Simulation summary

crystal	space group	system	method	remark	result
GaMoO4	I41md	-	r2SCAN+U	-	Ga-site V_zz 2.07 ×10²¹ V/m²; asymmetry parameter of the electric field gradient at Ga 0.06; magnitude of e²qQ/h at the Ga site 8.57 MHz; highest nuclear quadrupole resonance frequency of gallium 4.29 MHz; Mo-site V_zz 5.81 ×10²¹ V/m²; asymmetry parameter of the electric field gradient at Mo 0.32
SrB2PtO6	R-3	under biaxial strain of +1% in the (11-20) plane	r²SCAN	-	lowest zone-center optical phonon frequency (negative if imaginary) 115.6 cm⁻¹; mean clamped-ion dielectric constant 4.104; directionally averaged long-wavelength refractive index 2.026
ScAuZn3	Imm2	-	r²SCAN	-	DOS at the Fermi level 0.35 per eV per atom
BaSr3O4	Cmmm	Sr vacancy, site 4f at 0.25 0.25 0.5, in the growth that favours it most	r2SCAN with HSE06 band edges	further charges may be stable	formation energy (charge -1, Fermi level at VBM) 3.28 eV; formation energy (charge -2, Fermi level at VBM) 4.35 eV